SnK2As2S6 in P-3, T/K = 300 by r²SCAN+rVV10 => a-axis lattice thermal conductivity of a single 100 nm grain 1.6 W/m·K, intragrain lattice thermal conductivity along b for a grain size of 100 nm 1.6 W/m·K, phonon thermal conductivity in the c direction inside one 100 nm grain 0.66 W/m·K
Fe2CaGe2 in C2/m by r2SCAN meta-GGA => single-crystal elastic constant C11 165 GPa, single-crystal elastic constant C12 50.9 GPa, single-crystal elastic constant C13 46.6 GPa, single-crystal elastic constant C22 140 GPa, single-crystal elastic constant C23 50.1 GPa, single-crystal elastic constant C33 137 GPa
In2Ba3P4 in C2/c, interstitial P (P_i), in the growth environment that most promotes this defect by r²SCAN+rVV10 with HSE06 band edges => defect formation energy ΔHD,q (q = -1, EF = EV) 1.74 eV
Ga2Ca3P4 in C2/c by r²SCAN with HSE06 band edges => p-type pinning energy E_pin(p) − E_VBM -0.34 eV, n-type Fermi-level limit below the conduction band edge 0.34 eV
GaCu2Sr2 in C2/c by r2SCAN meta-GGA => Vzz(Sr) 3.57 ×10²¹ V/m², EFG asymmetry parameter η at the Sr site 0.80, Sr quadrupolar coupling constant CQ (absolute value) 26.3 MHz, highest Sr NQR frequency 4.15 MHz, Vzz(Cu) 5.64 ×10²¹ V/m², EFG asymmetry parameter η at the Cu site 0.24
pyrochlore Sc2Si2O7 in Fd-3m, electrons by r²SCAN + SOC => Seebeck coefficient (1e+18 cm⁻³ doping, 600 K) -890 uV/K, Seebeck coefficient (1e+19 cm⁻³ doping, 600 K) -692 uV/K, Seebeck coefficient (1e+20 cm⁻³ doping, 600 K) -493 uV/K, Seebeck coefficient (1e+21 cm⁻³ doping, 600 K) -296 uV/K
ordered SnS0.75Te0.25 in C2/m by DFT (PBEsol) => volume 25.3 Å³ per atom
C38-type manganese aluminum germanide, vanadium substituting for Mn, 1 of 8 replaced by DFT (PBEsol) => density of electronic states g(E) within roughly 0.4 eV on either side of the Fermi level 0.486 states/eV per atom, spin polarization near EF -4.92 %, cell spin magnetic moment 14.98 μ_B, highest spin moment of any atom 2.072 μ_B
wurtz-stannite CdCu2SiS4, -1.5% strain applied along the [010] axis by HSE06 hybrid DFT => calculated VBM–CBM gap 2.33 eV [expt.: unstrained CdCu2SiS4 (orthorhombic, Pmn21): band gap = 2.45 eV]
Li6Bi2O7 in P21/c by r2SCAN meta-GGA => shear modulus G 50 GPa, Young's modulus (Y) 126 GPa
NbLaBa2O6 in I4/m by HSE06+BSE (remark: doubtful) => exciton binding energy (lowest direct state) 0.641 eV, optical gap (lowest bright exciton) 4.245 eV, BSE refractive index at 589 nm 2.234
CrLa2N3 in Immm by r2SCAN meta-GGA => volume 15.3 Å³ per atom
CuTaHf in P4/mmm by DFT (PBEsol) => softest optical mode frequency at q = 0 (negative if unstable) 67.67 cm-1
Ru3MnAs8 in P2/m, double counting: fixed, bands: pbesol, kelvin: 600 by PBEsol+DMFT at 600 K with a fixed double counting, paramagnetic => paramagnetic DMFT band gap 0.0 eV, max. long-lived local moment mz (DMFT, PM phase) 2.59 μ_B, maximum root-mean-square z component of the instantaneous local moment in DMFT 2.94 μ_B
filled skutterudite Fe4PrP12 by optB86b-vdW => G_iso 121 GPa, effective isotropic Young modulus Y 290 GPa, aggregate Poisson's ratio 0.200, elastic stiffness constant C11 333 GPa, elastic stiffness constant C12 74.3 GPa, elastic stiffness constant C13 74.3 GPa
Mg7CaSeSTe6 in Pm by r2SCAN meta-GGA => static dielectric constant κ 7.4